TaO₂ (P3̄m1, #164)
functional: LDA+SOC
frequency of the lowest Γ-point optical mode (negative values denote imaginary frequencies): 340.4 cm-1

BeMn2O3 (Imm2), on the lattice of BeZn2O3
functional: PBEsol
frequency of the lowest Γ-point optical mode (negative values denote imaginary frequencies): 90.18 cm-1

Ag₂ZnSnS₃Se (Cm, #8)
functional: PBEsol
frequency of the lowest Γ-point optical mode (negative values denote imaginary frequencies): 39.60 cm-1

K₂PtS₂ (Immm, #71), ε_biax = +1% in the (010) plane
functional: r2SCAN
frequency of the lowest Γ-point optical mode (negative values denote imaginary frequencies): 88.44 cm-1
relative permittivity εr (electronic contribution, averaged over directions): 4.988
static refractive index n(0) averaged over directions: 2.233

TiVPd₂Si₄ (P4/mmm, #123)
functional: PET-OMat-S (machine-learned potential)
frequency of the lowest Γ-point optical mode (negative values denote imaginary frequencies): 46.24 cm-1

ordered Ge₀.₅Sn₂.₅C (R3m, #160)
functional: PET-MAD-S 1.6 (machine-learned potential)
frequency of the lowest Γ-point optical mode (negative values denote imaginary frequencies): 13.63 cm-1

Ca₃BAsO₃ (P6₃/mmc, #194)
functional: r2SCAN
frequency of the lowest Γ-point optical mode (negative values denote imaginary frequencies): 81.94 cm-1
relative permittivity εr (electronic contribution, averaged over directions): 4.744
static refractive index n(0) averaged over directions: 2.178
Δn (ne − no): -0.124

La2PSe (P4/mmm)
functional: PET-OMat-S (machine-learned potential)
frequency of the lowest Γ-point optical mode (negative values denote imaginary frequencies): 78.81 cm-1